Calculated properties

crystal, space group, case, functional, remark, result
melt-quenched amorphous (PbO)0.305(ZnO)0.179(La2O3)0.053(TeO2)0.463, -, -, r2SCAN+rVV10, a learned potential made the glass, harmonic cV at 100 K 0.173 J g⁻¹ K⁻¹; harmonic cV at 150 K 0.225 J g⁻¹ K⁻¹; harmonic cV at 200 K 0.262 J g⁻¹ K⁻¹; harmonic cV at 250 K 0.289 J g⁻¹ K⁻¹; harmonic cV at 300 K 0.308 J g⁻¹ K⁻¹; harmonic cV at 400 K 0.333 J g⁻¹ K⁻¹
LaOBr (lanthanum oxide bromide), "P4/nmm, tetragonal", electrons as charge carriers, HSE06+SOC, -, (PF/τ)_max (300 K) 3.5 ×10¹⁰ W/(m K² s); (PF/τ)_max (600 K) 9.6 ×10¹⁰ W/(m K² s); (PF/τ)_max (900 K) 17 ×10¹⁰ W/(m K² s)
Y4SnSeS2, "P2/m, monoclinic", -, r2SCAN meta-GGA, -, lightness (L*) 65; a* (CIELAB colour) 1; colour coordinate b* -1; C* value in CIELAB color space 1
C16H12N2O5, "P-1, triclinic", -, r2SCAN+SOC, -, valence-band spin splitting Δv 0.00 meV; k-linear spin-splitting coefficient of the valence band 0.00 eV Å; conduction-electron spin splitting 0.00 meV; conduction-band spin-splitting coefficient α 0.00 eV Å
NaV5Br12, P1, -, r2SCAN+U+rVV10, -, me* 17.00 m_0
La2In3Ga, "Fmmm, orthorhombic", -, r2SCAN meta-GGA, -, resistivity–mean free path product along the worst axis 31.0 ×10⁻¹⁶ Ω m²
Li2PbBiCl8, "P2/m, monoclinic", -, r2SCAN+rVV10, -, formation enthalpy -1.43 eV/atom
C2N2H5Cl, Cmc21, "sheet, 2 layers", SevenNet-0+D3(BJ) (machine-learned potential), -, energy of cleavage 0.19 J/m^2